Computed values

- Ba2ZnSb2(010) [Ibam]/AlSb(110) [F-43m] interface: r2SCAN+rVV10 W_sep 0.526 J m-2, minimum interfacial distance 2.84 Å, interface dipole -1.78 eV
- P6/mmm La10Si8O3(10-10) on Pmmn Cu3Ge(100): r2SCAN+rVV10 W_sep 1.97 J m-2, minimum interfacial distance 2.40 Å, work function difference (La10Si8O3 minus Cu3Ge) -1.85 eV